At the r2SCAN+rVV10 level, InZrS2 (#166) shows a CIELAB lightness of 65, a colour parameter a* of 11, a CIELAB yellow-blue coordinate b* of -13 and a chroma in the CIE L*a*b* colour space of 17.

According to r²SCAN, HoTl3 (Pm-3m) has a CIELAB lightness of 89, a colour parameter a* of 1, a CIELAB yellow-blue coordinate b* of 6 and a chroma in the CIE L*a*b* colour space of 6.

According to r²SCAN, Ti2Rh (#63) has a CIELAB lightness of 79, a colour parameter a* of 3, a CIELAB yellow-blue coordinate b* of 6 and a chroma in the CIE L*a*b* colour space of 7.

At the r²SCAN level, Nb2W3Mo (Cmmm) shows a CIELAB lightness of 80, a colour parameter a* of 2, a CIELAB yellow-blue coordinate b* of 1 and a chroma in the CIE L*a*b* colour space of 2.